With PBE+U, we obtain for Fe5ZnO8 [No. 216] (remark: not the ground state) a total spin moment of 24.00 μB per formula unit. Calculations on K2Li2TiSe4 [Ibam] with r2SCAN yield a total spin moment of 0.00 μB per formula unit. Calculations on Lu2RuO6 [C2/c] with r2SCAN yield a total spin moment of 0.00 μB per formula unit. Calculations on BeFeAlO4 [No. 74] with r2SCAN+U yield a total spin moment of 0.00 μB per formula unit. Calculations on BaV2P2 [I4/mmm] with r2SCAN yield a total spin moment of 0.00 μB per formula unit. With r2SCAN, we obtain for Ti8C3N4 [No. 1] a total spin moment of 0.00 μB per formula unit. Calculations on As4S3 [No. 198] with r2SCAN+rVV10 yield a total spin moment of 0.00 μB per formula unit. With LDA, we obtain for Zr3Ir4Si4 [No. 71] a total spin moment of 0.00 μB per formula unit. With r2SCAN, we obtain for LaFePO [No. 129] a total spin moment of 0.00 μB per formula unit. Calculations on Cs4Ni2Co2O9 [No. 164] with r2SCAN yield a total spin moment of 0.00 μB per formula unit. With r2SCAN, we obtain for K2PtCl6-type K2SiH6 a total spin moment of 0.00 μB per formula unit. Calculations on Mn4N3 [No. 4] with r2SCAN yield a total spin moment of 0.00 μB per formula unit. Calculations on RePd3 [No. 187] with r2SCAN+rVV10 yield a total spin moment of 0.00 μB per formula unit. Calculations on Co3B2 [No. 62] with r2SCAN (remark: the magnetic order is undecided) yield a total spin moment of 0.00 μB per formula unit. Calculations on CuInGe2P4 [No. 113] with r2SCAN+rVV10 yield a total spin moment of 0.00 μB per formula unit. With r2SCAN+rVV10, we obtain for TiGeO4 [No. 18] a total spin moment of 0.00 μB per formula unit. With r2SCAN, we obtain for beta-ThSi2 a total spin moment of 0.00 μB per formula unit. With r2SCAN, we obtain for BaRe2Ir4P2 [No. 123] a total spin moment of 0.23 μB per formula unit. Calculations on FeIr2Cu [C2/m] with r2SCAN yield a total spin moment of 0.00 μB per formula unit. With r2SCAN, we obtain for Ag3SbF12 [No. 2] a total spin moment of 0.00 μB per formula unit. Calculations on Sc5Co [No. 63] with r2SCAN yield a total spin moment of 2.08 μB per formula unit. Calculations on Tc4Ru [No. 164] with r2SCAN+rVV10 yield a total spin moment of 0.00 μB per formula unit. With r2SCAN+rVV10, we obtain for TlAgOsCl6 [C2] a total spin moment of 0.00 μB per formula unit. Calculations on Fe6SnGe [No. 123] with r2SCAN+rVV10 yield a total spin moment of 15.73 μB per formula unit.